{"formula": "Ca2BiO2(AsO4)", "sg": "Cmc21", "case": "neutral O vacancy, site 8b at 0.16 0.24 0.34, O-rich", "xc": "r2SCAN", "formation enthalpy [eV]": 3.00}
{"formula": "baddeleyite-type HfO2", "case": "Al_Hf-Zr_Hf complex", "xc": "HSE06", "remark": "shallow levels aren't counted", "lowest stable net charge [e]": -1}
{"formula": "CrO(AsO4)", "sg": "P21/c", "xc": "r2SCAN+U+rVV10", "elastic shear modulus [GPa]": 57.2, "Young's modulus (Y) [GPa]": 136, "Poisson coefficient": 0.19, "density ρ [g/cm3]": 4.41, "bulk modulus under hydrostatic loading [GPa]": 65.9, "elastic anisotropy index Aᵁ": 1.5}
{"formula": "ScTi2NbN4", "sg": "P2/m", "xc": "r2SCAN", "elastic shear modulus [GPa]": 181, "Young's modulus (Y) [GPa]": 448, "Poisson coefficient": 0.24, "density ρ [g/cm3]": 5.91, "bulk modulus under hydrostatic loading [GPa]": 282, "elastic anisotropy index Aᵁ": 0.18}
{"formula": "K2Pd(NO3)4", "sg": "P21/c", "xc": "r2SCAN", "volume per atom [Å3/atom]": 14.7}
{"formula": "Ti2Pd3", "sg": "C2/m", "xc": "r2SCAN", "density of states N(E) averaged over approximately EF ± 0.4 eV [states/eV per atom]": 0.771}
{"formula": "dolomite-type MgSn(BO3)2(01-12)", "case": "outermost layer a half-occupied layer of O, subsurface a half-occupied layer of B2O2, a half-occupied layer of O and MgSn", "xc": "r2SCAN", "outward shift δz of outer O atoms with respect to mid-slab [Å]": -1.82}
{"formula": "CdAlAsSe", "sg": "R3m", "case": "ε_biax = -1% in the (0001) plane", "xc": "PBEsol on HSE06 bands + SOC", "isotropic average of the electron mobility at T = 300 K [cm2/V·s]": 1208, "mean μe in the strained plane at 300 K [cm2/V·s]": 1128, "μe at 300 K (⊥ strained plane) [cm2/V·s]": 1368, "directionally averaged hole mobility at 300 K [cm2/V·s]": 156.0, "average μh in the strain plane at 300 K [cm2/V·s]": 200.3, "300 K hole mobility in the direction normal to the strained plane [cm2/V·s]": 67.40}
{"formula": "Rb2Pd3US6", "sg": "Fmmm", "xc": "r2SCAN+U", "remark": "without LO-TO splitting", "highest optical phonon frequency at Γ [1/cm]": 348}
{"formula": "Sc3GeSe2", "sg": "Immm", "xc": "r2SCAN", "principal EFG component Vzz at the Ge site [×10²¹ V/m²]": 2.16, "EFG asymmetry parameter η at the Ge site": 0.07, "magnitude of the Ge quadrupole coupling constant [MHz]": 10.2, "highest ν_NQR(Ge) [MHz]": 1.70, "principal EFG component Vzz at the Se site [×10²¹ V/m²]": -1.70, "EFG asymmetry parameter η at the Se site": 0.09}
{"formula": "Fm-3m palladium(111) grown on Fm-3m zirconia(111)", "xc": "r2SCAN+rVV10", "remark": "this method failed a lab check: work of separation", "work of separation W_sep [J m⁻²]": 1.31}
{"formula": "HfZrFeNi", "sg": "Amm2", "xc": "r2SCAN", "density ρ [g/cm3]": 9.965, "avg. NN distance rNN [Å]": 2.628, "a-axis lattice constant [Å]": 4.182, "b [Å]": 3.208, "c-axis length [Å]": 9.545, "average distance from Fe to its 9 nearest neighbors [Å]": 2.667}
{"formula": "Pmn21 Te2SO7(110) grown on R-3m potassium lutetium sulfide (10-14)", "xc": "r2SCAN+rVV10", "work of separation W_sep [J m⁻²]": 0.735, "smallest cross-interface atomic separation [Å]": 2.16, "dipole potential step across the interface [eV]": 0.855}
{"formula": "Hf2Zr2As", "sg": "P-3m1", "xc": "HSEsol", "calculated band gap [eV]": 0.00}
{"formula": "BaZnBiF", "sg": "P4/nmm", "xc": "HSE06", "calculated band gap [eV]": 0.00}
{"formula": "Ba2CeInS5", "sg": "Cmc21", "xc": "r2SCAN+rVV10 shifted to the HSE06 gap", "long-wavelength index of refraction": 2.16, "high-frequency dielectric constant ε∞": 4.67, "optical constant n at 589 nm": 2.24, "long-wavelength Δn": 0.042, "birefringence at a wavelength of 589 nm": 0.063, "energy at which direct absorption first reaches 1 per micrometre [eV]": 2.35}